Ni1 Si2 Y2 Zn1 (Pmm2), at 2.5 GPa
functional: PBEsol+DMFT
electronic specific heat coefficient C_el/T: 8.718 mJ/(mol K²)

Pt5Ni (P-62m), (10-10) surface, 8.1 Å film
functional: PBEsol+DMFT
electronic specific heat coefficient C_el/T: 34.650 mJ/(mol K²)

monoclinic V6C5 (C2/m), element: V
functional: a learned potential, harmonic, at constant volume, without any electrons' part, on a structure that the potential relaxed and DFT didn't
MLIP harmonic C_V(298 K): 184 J/(mol K)

Ac2 K3 O6 Sr1 (C2/m)
functional: DFT-r2SCAN
ΔE_hull: 51 meV atom⁻¹
cohesion energy: 4.86 eV per atom
DOS at the Fermi level: 0.46 per eV per atom
bare electronic specific heat coefficient γ: 13.1 mJ/(mol K²)
theoretical density: 5.36 g/cm³
DFT+SOC formation energy: -2.503 eV per atom